K2ZnO2 (I4/mmm), temperature: 300
functional: Boltzmann equation in PET-MAD (on a structure that the potential relaxed and DFT didn't)
Λ at κ_cum/κL = 0.5 (MLP-based phonon BTE, 300 K): 6.9 nm

SrCaGe (Pnma), temperature: 300
functional: Boltzmann equation in PET-MAD (on a structure that the potential relaxed and DFT didn't)
Λ at κ_cum/κL = 0.5 (MLP-based phonon BTE, 300 K): 20.2 nm

tetragonal CaPdF4 (I41/a, tetragonal), temperature: 300
functional: Boltzmann equation in PET-MAD (on a structure that the potential relaxed and DFT didn't)
Λ at κ_cum/κL = 0.5 (MLP-based phonon BTE, 300 K): 5.5 nm

K4CdP2 (R-3m), temperature: 300
functional: Boltzmann equation in PET-MAD (on a structure that the potential relaxed and DFT didn't)
Λ at κ_cum/κL = 0.5 (MLP-based phonon BTE, 300 K): 15.7 nm

tetragonal SrBePF (P4/nmm, tetragonal), temperature: 300
functional: Boltzmann equation in PET-OMAD (on a structure that the potential relaxed and DFT didn't)
Λ at κ_cum/κL = 0.5 (MLP-based phonon BTE, 300 K): 15.5 nm

trigonal La2HgO4 (P-3m1, trigonal), temperature: 300
functional: Boltzmann equation in PET-MAD (on a structure that the potential relaxed and DFT didn't)
Λ at κ_cum/κL = 0.5 (MLP-based phonon BTE, 300 K): 82.6 nm

orthorhombic BeSiS3 (C222, orthorhombic), temperature: 300
functional: Boltzmann equation in PET-MAD (on a structure that the potential relaxed and DFT didn't)
Λ at κ_cum/κL = 0.5 (MLP-based phonon BTE, 300 K): 97.2 nm